Simulation summary

RbGaTe2 [I4/mcm] by r2SCAN+rVV10 -> unit cell volume 536.8 Å³, number of atoms in the cell 16, volume per atom 33.55 Å³
Cd2P2O7 [P41212] by DFT (r2SCAN) -> conventional cell volume 515.2 Å³, number of formula units Z 4
Mg2SeS [Pmmn] by DFT (r2SCAN) -> unit cell volume 152.0 Å³, number of atoms in the cell 8
C6H9BF3NO [P21/c] by SevenNet-l3i5+D3(BJ) (machine-learned potential) -> conventional cell volume (84 atoms) 743.2 Å³
InBP2 [P-4m2] by rSCAN -> volume of the conventional unit cell (Z = 1) 71.14 Å³
Ti2Te3 [R-3c] by r2SCAN+rVV10 -> unit cell volume (hexagonal axes) 774.0 Å³, number of formula units Z 6
Sm2O3 [P-3m1] by DFT (r2SCAN) -> volume of the unit cell (5 atoms) 73.60 Å³
CSi [No. 40] by rev-vdW-DF2 -> unit cell volume 181.3 Å³, number of formula units Z 8, volume per atom 11.33 Å³
ThSi2-type Si2Y by DFT (r2SCAN) -> cell volume 230.2 Å³, number of formula units Z 4
CdHg2ZnS4 (cadmium mercury zinc sulfide) [No. 40] by Stillinger-Weber (force field) -> cell volume V (32 atoms) 757.6 Å³
In2Ga3AlSb6 (indium gallium aluminum antimonide) [No. 156] by PBE+D3(BJ) -> volume of the conventional unit cell (12 atoms) 376.9 Å³
Cd5S2Se3 [No. 160] by PBEsol0+SOC -> volume of the conventional unit cell (hexagonal axes) 794.1 Å³, number of formula units Z 3
PtIn2 intermetallic [No. 225] by WC -> unit cell volume (Z = 4) 258.8 Å³
W3Mo5 [C2/m] by EAM (force field) -> cell volume 252.7 Å³, number of formula units Z 2
Cs2K2Ti3F12 (cesium potassium titanium fluoride) [No. 166] by r2SCAN+U -> conventional cell volume (hexagonal axes) 951.3 Å³, number of atoms in the cell 57, volume per atom 16.69 Å³
Fr2KInH2F4 [I4/mmm] by hybrid DFT (HSE06) -> unit cell volume 414.4 Å³, number of formula units Z 2
L12 NbRu3 [No. 221] by PET-OMat-S (machine-learned potential) -> volume of the unit cell 59.34 Å³, number of formula units Z 1
HfTiB4 (hafnium titanium boride) [No. 191] by DFT (LDA) -> cell volume 52.96 Å³, number of formula units Z 1, volume per atom 8.826 Å³
Hf4RhAg intermetallic [No. 123] by HSEsol -> unit cell volume (Z = 1) 115.6 Å³, volume per atom 19.26 Å³
K2BC3N3 [Fdd2] by DFT-PBEsol -> cell volume V 1269 Å³, number of formula units Z 8
Ge2STe3 [No. 8] by DFT (LDA) -> unit-cell volume 367.5 Å³, number of formula units Z 2, volume per atom 30.63 Å³
SeSiTe [No. 142] by r2SCAN+rVV10 -> cell volume 2895 Å³, number of atoms in the cell 96, volume per atom 30.16 Å³
CuTiS2 (copper titanium sulfide) [No. 6] by r2SCAN+rVV10 -> unit-cell volume 132.5 Å³, number of atoms in the cell 8
NbAsS5 [P-1] by r2SCAN+rVV10 -> unit cell volume 1287 Å³, number of atoms in the cell 56
Sr2GaSi3 (strontium gallium silicide) [No. 25] by DFT-PBEsol -> unit cell volume 134.9 Å³, number of formula units Z 1, volume per atom 22.49 Å³
CdTcCl6 (cadmium technetium chloride) [No. 162] by r2SCAN+rVV10 -> unit cell volume (8 atoms) 210.3 Å³
Al3As2B3P4 [No. 156] by hybrid DFT (HSE06) -> cell volume (Z = 1) 199.3 Å³
HgPb2SeTe2 [No. 44] by PET-OMat-S (machine-learned potential) -> unit cell volume 378.4 Å³, number of formula units Z 2
AgAsLi2Te4 [No. 121] by PET-OMat-S (machine-learned potential) -> cell volume 495.5 Å³, number of formula units Z 2, volume per atom 30.97 Å³
HgSe3TeZn3 [No. 6] by PET-MAD-S 1.6 (machine-learned potential) -> conventional cell volume (8 atoms) 205.6 Å³, volume per atom 25.70 Å³
Si-I by DFT (LDA) -> unit cell volume (8 atoms) 158.6 Å³, volume per atom 19.82 Å³
Cr2Pt3 [I4/mmm] by DFT (LDA) (remark: doubtful) -> volume of the unit cell 132.7 Å³, number of atoms in the cell 10